Simulation summary

ordered Hf$_{0.5}$Zr$_{0.5}$Rh in #38 | r2SCAN meta-GGA | CIE 1976 lightness 77 | CIELAB a* 1 | color parameter b* 2 | C* (CIELAB color) 2
B1 SY | r2SCAN meta-GGA | CIE 1976 lightness 91 | CIELAB a* -5 | color parameter b* 29 | C* (CIELAB color) 30
NaPd$_{6}$Si$_{4}$ in #187 | r2SCAN meta-GGA | CIE 1976 lightness 74 | CIELAB a* 3 | color parameter b* -3 | C* (CIELAB color) 5
La$_{4}$SiSnTe$_{2}$ in #10 | r2SCAN+rVV10 | CIE 1976 lightness 66 | CIELAB a* -1 | color parameter b* -1 | C* (CIELAB color) 2
CuNSr$_{2}$ in #63 | r2SCAN meta-GGA | CIE 1976 lightness 71 | CIELAB a* -1 | color parameter b* 6 | C* (CIELAB color) 6
Ca$_{2}$IZn$_{2}$ in #194 | r2SCAN+rVV10 | CIE 1976 lightness 73 | CIELAB a* 7 | color parameter b* 7 | C* (CIELAB color) 10
CaSc2MgZn4 in R-3m | r2SCAN meta-GGA | CIE 1976 lightness 77 | CIELAB a* -1 | color parameter b* 1 | C* (CIELAB color) 2
ScMnC2 in P63/mmc | r2SCAN meta-GGA | CIE 1976 lightness 71 | CIELAB a* -1 | color parameter b* -3 | C* (CIELAB color) 3
P$_{2}$Se$_{3}$TeY$_{6}$ in #12 | r2SCAN meta-GGA | CIE 1976 lightness 47 | CIELAB a* 26 | color parameter b* -5 | C* (CIELAB color) 27
AuCu$_{2}$Pt$_{5}$ in #55 | r2SCAN meta-GGA | CIE 1976 lightness 87 | CIELAB a* -1 | color parameter b* 3 | C* (CIELAB color) 3
Ba$_{2}$Cu$_{6}$La in #191 | r2SCAN meta-GGA | CIE 1976 lightness 75 | CIELAB a* 5 | color parameter b* -1 | C* (CIELAB color) 5
PtInSi in P4/nmm | r2SCAN meta-GGA | CIE 1976 lightness 73 | CIELAB a* 4 | color parameter b* 0.00 | C* (CIELAB color) 4